Formula & Space group & Case & Theory & Result & observed \\
\hline
LaY2MgC & P4/mmm & - & r2SCAN & mean Bader charge (La) 1.03 e; mean Bader charge (Y) 1.35 e; mean Bader charge (Mg) -1.40 e; mean Bader charge (C) -2.34 e & - \\
CaSc2O4 & Pnma & holes & r2SCAN+SOC & Seebeck coefficient at 600 K (doping 1e+18 per cm³) 734 μV/K; Seebeck coefficient at 600 K (doping 1e+19 per cm³) 536 μV/K; Seebeck coefficient at 600 K (doping 1e+20 per cm³) 340 μV/K; Seebeck coefficient at 600 K (doping 1e+21 per cm³) 162 μV/K & - \\
FeNb3S6 & P6_322 & - & r2SCAN & density 4.90 g/cm³; energy above competing phases -21 meV/atom; cohesive energy 5.37 eV/atom; states at Fermi level 0.48 per eV per atom & density = 4.99 g/cm³ (X-ray) \\
Pd3GaO6 & Cmmm & - & r2SCAN & log moment slope with log volume 0.81; hydrostatic bulk modulus 192 GPa & - \\